Simulation summary

Formula, Space group, Theory, Splitting between the top valence band and the next same-spin band [eV]
LiNbO3-type MnSnO3, -, r2SCAN+U, 0.02
SrCrTeO6, #149, r2SCAN, 0.00